Ag2S3 (space group C2/c, #15) | r²SCAN+rVV10 | cell volume 386.8 Å³ | number of formula units Z 4
ZnSnNb2O8 (space group C2/c, #15) | DFT (r2SCAN) | cell volume 549.1 Å³ | number of formula units Z 4
MgMn6As4 (space group P-6m2, #187) | DFT (r2SCAN) | cell volume 180.8 Å³ | number of atoms in the cell 11
YSc2In2N5 (space group R3m, #160) | PET-OMAD-S+D3(BJ) (machine-learned potential) | cell volume (hexagonal axes, 30 atoms) 360.6 Å³ | volume per atom 12.02 Å³
Ba2Ni2Al (space group Immm, #71) | BEEF-vdW | cell volume 268.5 Å³ | number of atoms in the cell 10
Mg2SiSe4 (space group Fd-3m, #227) | DFT (PBEsol) | cell volume 1230 Å³ | number of atoms in the cell 56
LaPd2Pt2Ag (space group Imm2) | hybrid DFT (HSE06) | cell volume 221.3 Å³ | number of atoms in the cell 12
hcp Re (space group P63/mmc) | EAM (force field) | cell volume 29.42 Å³ | number of atoms in the cell 2